When ZnFe2MnN [P4/mmm] (-1% (110) biaxial strain) is calculated with PET-OMat-S (machine-learned potential), the ΔE vs. the undeformed cell is 1.311 meV/atom and the mean in-plane normal stress in the tension-positive convention is -1.931 GPa. We ran PET-OMAD-S (machine-learned potential) on ordered Ti0.5Zr0.5N [C2/m] (+1.6% [010] uniaxial strain, lateral dimensions fixed) and found that its ΔE vs. the undeformed cell is 3.405 meV/atom and its uniaxial stress σ (positive in tension) is 6.288 GPa. We ran SevenNet-0 (machine-learned potential) on ZnCdMgS3 [R3m] (+2% [11-20] uniaxial strain, lateral dimensions fixed) and found that its ΔE vs. the undeformed cell is 2.381 meV/atom and its uniaxial stress σ (positive in tension) is 1.625 GPa. We ran LDA on AlBN2 [P3m1] (-1% (0001) biaxial strain) and found that its ΔE vs. the undeformed cell is 3.013 meV/atom and its mean in-plane normal stress in the tension-positive convention is -6.170 GPa. When Al3B2Sb5 [I-4m2] (-4.5% biaxial strain in the (001) plane) is calculated with PET-MAD-S 1.6+D3(BJ) (machine-learned potential), the ΔE vs. the undeformed cell is 36.96 meV/atom and the mean in-plane normal stress in the tension-positive convention is -5.619 GPa. When NbO [Pm-3m] (+2% (110) biaxial strain) is calculated with SevenNet-0 (machine-learned potential), the ΔE vs. the undeformed cell is 7.521 meV/atom and the mean in-plane normal stress in the tension-positive convention is 4.664 GPa. When ordered In0.5Al0.5P0.75As0.25 [P-4m2] (+3% axial strain in the [110] direction) is calculated with PBEsol, the ΔE vs. the undeformed cell is 4.569 meV/atom and the uniaxial stress σ (positive in tension) is 2.164 GPa. When Ga2Ni4La3 [C2/m] (+1.6% biaxial strain in (100), no Poisson relaxation) is calculated with r²SCAN, the ΔE vs. the undeformed cell is 5.357 meV/atom and the mean in-plane normal stress in the tension-positive convention is 2.911 GPa.